At the r2SCAN meta-GGA level, Al5Pb2Te2 in P4/m shows a ratio of the second-largest to the largest principal plasma energy of 1, a solar absorptance of a flat surface of 30 %, a daylight transmittance at a film thickness of 10 nm of 9 %, a plasmonic figure of merit −ε′/ε″ at 250 nm of 2.46, a R(250 nm) of 77 % and a 250 nm reflectivity contrast between light polarizations of 6 points. According to r2SCAN meta-GGA, Li5Ti8O16 in P1 has a ratio of the second-largest to the largest principal plasma energy of 0.88, a solar absorptance of a flat surface of 65 %, a plasmonic figure of merit −ε′/ε″ at 555 nm of 0.00, a R(555 nm) of 40 % and a 555 nm reflectivity contrast between light polarizations of 64 points. At the r²SCAN+D4 level, TiSeBr in #11 (remark: only rough, in a semimetal) shows a ratio of the second-largest to the largest principal plasma energy of 0.13. According to r2SCAN meta-GGA, Sr2CaLaIr in #123 has a ratio of the second-largest to the largest principal plasma energy of 1, a solar absorptance of a flat surface of 43 %, a daylight transmittance at a film thickness of 10 nm of 41 %, a plasmonic figure of merit −ε′/ε″ at 633 nm of 0.26, a R(633 nm) of 55 % and a 633 nm reflectivity contrast between light polarizations of 12 points. At the r2SCAN meta-GGA level, Y2Cu2In in #127 shows a ratio of the second-largest to the largest principal plasma energy of 0.66, a solar absorptance of a flat surface of 41 %, a daylight transmittance at a film thickness of 10 nm of 34 %, a plasmonic figure of merit −ε′/ε″ at 633 nm of 0.23, a R(633 nm) of 54 % and a 633 nm reflectivity contrast between light polarizations of 8 points. According to r2SCAN meta-GGA, Rb3AgAu3 in #63 has a ratio of the second-largest to the largest principal plasma energy of 0.63, a solar absorptance of a flat surface of 57 %, a plasmonic figure of merit −ε′/ε″ at 1064 nm of 0.32, a R(1064 nm) of 46 % and a 1064 nm reflectivity contrast between light polarizations of 39 points. At the r2SCAN meta-GGA level, Li3BeC2 in #8 shows a ratio of the second-largest to the largest principal plasma energy of 0.97, a solar absorptance of a flat surface of 62 %, a daylight transmittance at a film thickness of 10 nm of 69 %, a plasmonic figure of merit −ε′/ε″ at 633 nm of 0.00, a R(633 nm) of 26 % and a 633 nm reflectivity contrast between light polarizations of 13 points. At the r2SCAN meta-GGA level, Pt6Si5 in #11 shows a ratio of the second-largest to the largest principal plasma energy of 0.59, a solar absorptance of a flat surface of 50 %, a daylight transmittance at a film thickness of 10 nm of 23 %, a plasmonic figure of merit −ε′/ε″ at 633 nm of 0.00, a R(633 nm) of 49 % and a 633 nm reflectivity contrast between light polarizations of 5 points.